CuCoS4 (space group P21/c)
functional: r²SCAN
density of states at the Fermi energy: 0.33 per eV per atom

ordered Ag<sub>2</sub>Sn<sub>0.5</sub>Si<sub>0.5</sub>STe<sub>2</sub> (space group Cm, no. 8), uniaxial [010] strain of +3.6%, laterally clamped
functional: HSE
calculated VBM–CBM gap: 0.81 eV

NaLuTi<sub>2</sub>O<sub>6</sub> (space group Pmn2<sub>1</sub>, no. 31), (010)-oriented surface
functional: r²SCAN
surface IP: 6.89 eV

2D heterostructure GaSe/PdS<sub>2</sub>
functional: r2SCAN+rVV10 with HSE06 band edges
conduction band offset ΔE<sub>c</sub> (positive if lower in the bottom layer): 0.610 eV

ordered Hf<sub>0.5</sub>Ti<sub>0.5</sub>Te<sub>2</sub> (space group C2/m, no. 12)
functional: r2SCAN+D3(BJ)
atomic volume: 28.9 Å3/atom

CaLa2SnO6 (space group R3)
functional: MACE-MPA-0 (machine-learned potential)
remark: without LO-TO splitting
maximum zone-center phonon frequency (no LO-TO splitting): 566 1/cm

La<sub>2</sub>Pd<sub>6</sub>B (space group R-3m, no. 166)
functional: r²SCAN
CIE L*: 76
a*: 1
b* value: 8
C*: 8

α-Ta<sub>2</sub>C, scandium substitutional on tantalum (Sc<sub>Ta</sub>), 1-in-18 replacement
functional: r2SCAN+SOC
substitution energy E<sub>sub</sub>: 0.55 eV

Ba3Ti2O6 (space group I4/mmm)
functional: GGA-PBEsol
calculated VBM–CBM gap: 0.00 eV

V6PtSn (space group Pm-3)
functional: r²SCAN
single-crystal elastic constant C11: 305 GPa
single-crystal elastic constant C12: 78.3 GPa
single-crystal elastic constant C44: 71.5 GPa

Ba<sub>2</sub>CuPO (space group P2<sub>1</sub>/m, no. 11), at T = 300 K
functional: r²SCAN
median free path of the heat carriers: 42 nm
median v<sub>g</sub> (heat carriers): 2.1 km s⁻¹
median phonon scattering time for heat-carrying modes: 17 ps

RuPdAl2 (space group P4/mmm)
functional: r²SCAN
atomic volume: 13.7 Å3/atom

SrB<sub>2</sub>O<sub>4</sub> (space group Pbcn, no. 60), at T = 300 K
functional: r²SCAN
median v<sub>g</sub> (heat carriers): 4.1 km s⁻¹

spinel ZnSc<sub>2</sub>O<sub>4</sub>, (100)-oriented surface
functional: r2SCAN+rVV10
remark: may be polar
surface energy σ: 1.93 J/m²

LiBeB<sub>5</sub>As (space group C2/m, no. 12), germanium substitutional on arsenic (Ge<sub>As</sub>)
functional: the study of a defect in DD-RSH-CAM (with r2SCAN+rVV10's lattice and size correction)
defect acceptor ionization energy E<sub>A</sub> − E<sub>V</sub> from DD-RSH-CAM: 0.74 eV
deepest defect level from the nearest band edge (DD-RSH-CAM): 0.74 eV

TlCrAsO<sub>6</sub> (space group C2, no. 5)
functional: r²SCAN
atomic volume: 11.1 Å3/atom